## tetragonal Na2InGaSe4 in I-4, #82
AM05+SOC results
remark: doubtful: it includes the strain energy of another functional's geometry
ΔH_mix relative to NaGaSe2 (I-42d) and NaInSe2 (I-42d): 1.513 meV atom⁻¹